DFT results

Calculations on La4Ti9Si4O30 [C2/m] with r2SCAN+U yield a modulus of rigidity of 70.3 GPa, an elastic modulus of 183 GPa, a ν of 0.30, a theoretical density of 4.72 g/cm3, a bulk modulus B of 147 GPa and an elastic anisotropy index Aᵁ of 0.57.
With r2SCAN+rVV10, we obtain for K3Al2H6F3 [P63/m] a modulus of rigidity of 5.3 GPa and an elastic modulus of 13 GPa.
With r2SCAN, we obtain for ThTiO4 [I41/a] a modulus of rigidity of 45 GPa and an elastic modulus of 125 GPa.
Calculations on Sc12Co6Ga [Im-3] with r2SCAN yield a modulus of rigidity of 40.8 GPa, an elastic modulus of 104 GPa, a ν of 0.27, a theoretical density of 4.49 g/cm3, a bulk modulus B of 76.0 GPa and an elastic anisotropy index Aᵁ of 0.00.
Calculations on MgHg2ZnSe4 [I-4] with r2SCAN+rVV10 yield a modulus of rigidity of 17 GPa and an elastic modulus of 46 GPa.
With r2SCAN+rVV10, we obtain for YCuSi2 [Cmcm] a modulus of rigidity of 72 GPa and an elastic modulus of 178 GPa.
With r2SCAN, we obtain for palmierite-type Sr3V2O8 a modulus of rigidity of 38.8 GPa, an elastic modulus of 102 GPa, a ν of 0.31, a theoretical density of 4.48 g/cm3, a bulk modulus B of 87.7 GPa and an elastic anisotropy index Aᵁ of 0.34.
Calculations on La2WN4 [Fddd] with r2SCAN yield a modulus of rigidity of 36.7 GPa, an elastic modulus of 99.7 GPa, a ν of 0.36, a theoretical density of 7.20 g/cm3, a bulk modulus B of 116 GPa and an elastic anisotropy index Aᵁ of 2.6.
Calculations on SrAg2RuF8 [P2/m] with r2SCAN yield a modulus of rigidity of 17.8 GPa, an elastic modulus of 47.5 GPa, a ν of 0.33, a theoretical density of 5.20 g/cm3, a bulk modulus B of 42.6 GPa and an elastic anisotropy index Aᵁ of 0.94.
Calculations on Sc2MgTiO [P4/mmm] with r2SCAN yield a modulus of rigidity of 62.4 GPa, an elastic modulus of 154 GPa, a ν of 0.23, a theoretical density of 3.50 g/cm3, a bulk modulus B of 95.3 GPa and an elastic anisotropy index Aᵁ of 0.36.
With r2SCAN+U, we obtain for CaCrSiO5 [C2/c] a modulus of rigidity of 76.3 GPa, an elastic modulus of 194 GPa, a ν of 0.27, a theoretical density of 3.77 g/cm3, a bulk modulus B of 141 GPa and an elastic anisotropy index Aᵁ of 1.7.
With r2SCAN, we obtain for Mg4ZnO5 [C2/m] a modulus of rigidity of 119 GPa, an elastic modulus of 291 GPa, a ν of 0.22, a theoretical density of 4.30 g/cm3, a bulk modulus B of 171 GPa and an elastic anisotropy index Aᵁ of 0.24.
Calculations on K8Cr4UO18(NO3)2 [P-1] with r2SCAN yield a modulus of rigidity of 13.0 GPa, an elastic modulus of 33.5 GPa, a ν of 0.29, a theoretical density of 3.12 g/cm3, a bulk modulus B of 23.8 GPa and an elastic anisotropy index Aᵁ of 1.3.
With r2SCAN, we obtain for La3MgZn [Cmcm] a modulus of rigidity of 22.4 GPa, an elastic modulus of 55.1 GPa, a ν of 0.23, a theoretical density of 5.47 g/cm3, a bulk modulus B of 33.6 GPa and an elastic anisotropy index Aᵁ of 0.80.
Calculations on Sr3Ag2Bi4 [C2/m] with r2SCAN+rVV10 yield a modulus of rigidity of 11.3 GPa, an elastic modulus of 31.1 GPa, a ν of 0.38, a theoretical density of 7.80 g/cm3, a bulk modulus B of 41.0 GPa and an elastic anisotropy index Aᵁ of 10.
Calculations on DyAl3 [R-3m] with r2SCAN yield a modulus of rigidity of 59 GPa and an elastic modulus of 141 GPa.
Calculations on Sm2Co(SO4)2(TeO3)2 [P-1] with r2SCAN+U yield a modulus of rigidity of 24.7 GPa, an elastic modulus of 62.8 GPa, a ν of 0.27, a theoretical density of 5.05 g/cm3, a bulk modulus B of 37.5 GPa and an elastic anisotropy index Aᵁ of 3.3.
Calculations on La3Fe5O12 garnet with r2SCAN+U yield a modulus of rigidity of 69 GPa and an elastic modulus of 179 GPa.
Calculations on K3CuO2 [P41212] with r2SCAN+U yield a modulus of rigidity of 13 GPa and an elastic modulus of 34 GPa.
Calculations on AgZnInSe3 [Cm] with r2SCAN yield a modulus of rigidity of 18 GPa and an elastic modulus of 48 GPa.
With r2SCAN, we obtain for SrRuSn2 [P21/m] a modulus of rigidity of 26.6 GPa, an elastic modulus of 71.0 GPa, a ν of 0.33, a theoretical density of 6.81 g/cm3, a bulk modulus B of 71.1 GPa and an elastic anisotropy index Aᵁ of 0.61.
With r2SCAN, we obtain for TiFe [Pm-3m] a modulus of rigidity of 117 GPa, an elastic modulus of 295 GPa, a ν of 0.26, a theoretical density of 6.79 g/cm3, a bulk modulus B of 207 GPa and an elastic anisotropy index Aᵁ of 0.40. Measurements on TiFe (Pm-3m) find a density of 6.5 g/cm³ (298 K, as-cast).
With r2SCAN, we obtain for Mg2Au3In [P4/mmm] a modulus of rigidity of 11.8 GPa, an elastic modulus of 33.9 GPa, a ν of 0.43, a theoretical density of 11.3 g/cm3, a bulk modulus B of 86.3 GPa and an elastic anisotropy index Aᵁ of 1.5.
With r2SCAN+U, we obtain for Sr2MnSi2O7 melilite a modulus of rigidity of 38.6 GPa, an elastic modulus of 101 GPa, a ν of 0.31, a theoretical density of 3.87 g/cm3, a bulk modulus B of 90.6 GPa and an elastic anisotropy index Aᵁ of 0.15.
With r2SCAN+U, we obtain for Nd3MoO7 [P212121] a modulus of rigidity of 62.9 GPa, an elastic modulus of 161 GPa, a ν of 0.28, a theoretical density of 6.75 g/cm3, a bulk modulus B of 113 GPa and an elastic anisotropy index Aᵁ of 0.57.
Calculations on Cd2ZnSe3 [Imm2] with r2SCAN+rVV10 yield a modulus of rigidity of 18.3 GPa, an elastic modulus of 49.7 GPa, a ν of 0.36, a theoretical density of 5.56 g/cm3, a bulk modulus B of 58.0 GPa and an elastic anisotropy index Aᵁ of 1.1.
With r2SCAN+rVV10, we obtain for InGeSe [R-3m] a modulus of rigidity of 20.5 GPa, an elastic modulus of 51.3 GPa, a ν of 0.25, a theoretical density of 5.41 g/cm3, a bulk modulus B of 32.3 GPa and an elastic anisotropy index Aᵁ of 1.3.
Calculations on Ca3AuIn3Ge2 [P-62m] with r2SCAN yield a modulus of rigidity of 41.3 GPa, an elastic modulus of 100 GPa, a ν of 0.22, a theoretical density of 6.33 g/cm3, a bulk modulus B of 58.9 GPa and an elastic anisotropy index Aᵁ of 0.05.
Calculations on Na3Sr3GaP4 [P63mc] with r2SCAN+rVV10 yield a modulus of rigidity of 26.6 GPa, an elastic modulus of 65.8 GPa, a ν of 0.24, a theoretical density of 3.14 g/cm3, a bulk modulus B of 41.8 GPa and an elastic anisotropy index Aᵁ of 0.04.
With r2SCAN+U, we obtain for CaNpO4 [C2/m] a modulus of rigidity of 60 GPa and an elastic modulus of 157 GPa.
Calculations on PtGeS3 [C2/m] with r2SCAN+rVV10 yield a modulus of rigidity of 15.1 GPa, an elastic modulus of 39.0 GPa, a ν of 0.29, a theoretical density of 5.60 g/cm3, a bulk modulus B of 23.9 GPa and an elastic anisotropy index Aᵁ of 6.0.
With r2SCAN, we obtain for BaSr2In2 [P4/mbm] a modulus of rigidity of 9.5 GPa, an elastic modulus of 25.0 GPa, a ν of 0.32, a theoretical density of 4.50 g/cm3, a bulk modulus B of 21.9 GPa and an elastic anisotropy index Aᵁ of 3.4.